Simulation summary

## Ta4VC5 (R-3m)
DFT (r2SCAN) results
cell volume V (hexagonal axes, Z = 3): 321.1 Å³

## tetragonal scheelite BiVO4
vdW-DF3-opt2 results
cell volume V (Z = 4): 307.2 Å³

## Al2ZrO5 (Cmcm)
DFT (r2SCAN) results
cell volume V: 356.4 Å³
number of atoms in the cell: 32

## CdZn4S2Se3 (Imm2)
PET-OMAD-S (machine-learned potential) results
cell volume V: 442.2 Å³
number of formula units Z: 2

## Na3Co3Ge2O10 (C2/m)
DFT (r2SCAN) results
cell volume V: 380.5 Å³
number of atoms in the cell: 36
volume per atom: 10.57 Å³

## BaIr2O6 (P-31m)
DFT (r2SCAN) results
cell volume V (Z = 1): 135.9 Å³
volume per atom: 15.10 Å³

## MgZnNiMnTi4O12 (P1)
r²SCAN+U results
cell volume V (20 atoms): 208.2 Å³
volume per atom: 10.41 Å³

## Hf5ZrAl2N2 (Cm)
DFT (PBEsol) results
cell volume V: 329.0 Å³
number of formula units Z: 2